DFT results

| formula | space group | functional | remark | magnetic moment per formula unit [μB] |
|---|---|---|---|---|
| Ni3Pd | P-3m1 | DFT (LDA) | another spin order may be lower | 2.17 |
| MnOs | Pm-3m | DFT-r2SCAN | - | 3.03 |
| HoNiO3 perovskite | Pnma | DFT-r2SCAN | 4f moments left out | 1.0 |
| Zr2CuSb3 | P-4m2 | r2SCAN+rVV10 | - | 0.00 |
| Co2MnWO6 | R3 | r2SCAN+U | - | 0.00 |
| cubic CaGeO3 perovskite | Pm-3m | r2SCAN+rVV10 | - | 0.00 |
| Mn4PtAl2B4O12 | I-42m | r2SCAN+U | - | 0.00 |
| Ti3MoSn2 | Cmmm | DFT-r2SCAN | - | 0.00 |
| alpha-Co2P2O7 | P2_1/c | r2SCAN+U | - | 0.00 |
| AlCrF5 | C2/c | r2SCAN+U+rVV10 | the magnetic order is undecided | 4.00 |
| Ga2AlAsTe3 | P1 | DFT-r2SCAN | - | 0.00 |
| Mg9CoPd2Au6 | P-31m | DFT-r2SCAN | - | 1.76 |
| Mn5CoPd3Pt | P4mm | DFT-PBEsol | another spin order may be lower | 22.01 |
| Sc8Te | I4/mmm | DFT-r2SCAN | - | 0.24 |
| BaRuF5 | P212121 | DFT-r2SCAN | the magnetic order is undecided | 1.00 |
| URhGa | P-62m | DFT-PBEsol | other calculations of this phase find no net moment | 1.73 |